KVMo2Se6 [P-62m]
functional: DFT (r2SCAN)
magnetic moment per formula unit: 0.00 μB

N1 Nb1 O7 Ti3 [Cm]
functional: DFT (r2SCAN)
net moment m per formula unit: 0.00 Bohr magnetons

PtS (platinum sulfide) [P42/mmc]
functional: DFT (r2SCAN)
net magnetic moment: 0.00 μB per formula unit

Ti3VCo4 [P4/mmm]
functional: DFT (r2SCAN)
total spin moment: 4.77 μB/formula unit

Ag1 B16 Bi8 O48 Sc7 [P-1]
functional: r2SCANh
total magnetic moment: 0.00 μB per formula unit

C3H10Mn2N2Se2 [Cmc21]
functional: r2SCAN+rVV10
magnetic moment: 0.00 μB/formula unit

CsZnMnCl5 [C2/c]
functional: r2SCAN+U+rVV10
net moment: 0.00 μB/formula unit

Gd-Rh-Tl compound Gd3Rh2Tl3 [P-62m]
functional: DFT (r2SCAN)
remark: the magnetic order is undecided
net moment m per formula unit: 7.25 Bohr magnetons

V-Ni-Co-Ga compound VNiCoGa [F-43m]
functional: DFT-PBEsol
remark: another spin order may be lower
total magnetic moment: 1.06 μB per formula unit

CdI2-type SiS2 [P-3m1]
functional: vdW-DF3-opt2
total moment μ_tot: 0.00 μB per formula unit

orthorhombic BaF2 [Pnma]
functional: r2SCAN+rVV10
total spin moment per formula unit: 0.00 μB

Nb-Pt-Ga compound NbPtGa [F-43m]
functional: hybrid DFT (HSE06)
total spin moment: 0.00 μB/formula unit

VAs (vanadium arsenide) [Cmcm]
functional: DFT (r2SCAN)
magnetic moment: 0.00 μB per formula unit

Cu1 Ga1 S1 Se1 [I212121]
functional: DFT (r2SCAN)
net magnetic moment: 0.00 μB/formula unit

Zn2SiO5 [Imm2]
functional: DFT (r2SCAN)
net moment m per formula unit: 0.00 Bohr magnetons

Sr2TiMnO6 (strontium titanium manganese oxide) [P4/mmm]
functional: DFT (r2SCAN)
remark: not the ground state
net moment m per formula unit: 3.0 Bohr magnetons

Rb2V3O8 [P4bm]
functional: r2SCAN+U
total spin moment per formula unit: 1.00 μB

Ca3N [C2/m]
functional: DFT (r2SCAN)
net moment: 0.00 μB/formula unit

Br1 F1 Rb1 [I4/mmm]
functional: DFT (r2SCAN)
magnetic moment: 0.00 μB/formula unit

Cr-Ir-Co compound CrIrCo2 [Cmcm]
functional: DFT-PBEsol
magnetic moment: 0.55 μB per formula unit

Y4P3 (yttrium phosphide) [Cmmm]
functional: r2SCAN+rVV10
magnetic moment: 0.00 μB per formula unit

As1 Ca4 Li4 Sb3 [P-62m]
functional: r2SCAN+rVV10
magnetic moment: 0.00 μB per formula unit

Pd-Au-Ga compound Pd2AuGa [I4/mmm]
functional: r2SCAN+rVV10
total moment μ_tot: 0.00 μB per formula unit

In7V8ReO32 [C2/m]
functional: DFT (r2SCAN)
remark: the magnetic order is undecided
total magnetic moment: 2.00 μB per formula unit